First-principles data

Calculations on NdIr2Si2 (I4/mmm) with r2SCAN meta-GGA yield an unscreened plasma frequency of 4.41 eV, a root mean square (RMS) electron velocity on the Fermi surface of 5.45 ×10⁵ m/s, a resistivity–mean free path product (ρλ) of 16.4 ×10⁻¹⁶ Ω m², a ħω_p,min of 3.76 eV, an ωp,max of 5.50 eV and a resistivity × MFP along the best axis of 11.7 ×10⁻¹⁶ Ω m².